Computed values

Q: What does hybrid DFT (HSE06) give for CsFe2Se3 (space group #63)?
A: The theoretical E_gap is 0.00 eV.

Task: estimate the hybrid DFT (HSE06) result for Li7TaO6 (space group R3) (+2.4% uniaxial strain along [0001], other dimensions held).
Answer: theoretical E_gap 6.06 eV

Task: estimate the DFT (r2SCAN) result for MnAl9Si2 (space group P-3m1).
Answer: theoretical E_gap 0.00 eV

Task: estimate the DFT (r2SCAN) result for Ti7Te (space group #225) (using the Zr7Te cell parameters) (remark: doubtful).
Answer: theoretical E_gap 0.00 eV

Task: estimate the r2SCAN+rVV10 result for Rb3LiPa2Te6 (space group #12).
Answer: theoretical E_gap 0.92 eV

Task: estimate the BEEF-vdW result for Ag2HgGeS2Te2 (space group #42).
Answer: theoretical E_gap 0.00 eV

Task: estimate the PBEsol+DMFT result for Fe2Ti3O8 (space group C2/m).
Answer: theoretical E_gap 1.15 eV

Task: estimate the WC result for Rb2AuH (space group #166) (using the Cs2AuH cell parameters).
Answer: theoretical E_gap 2.03 eV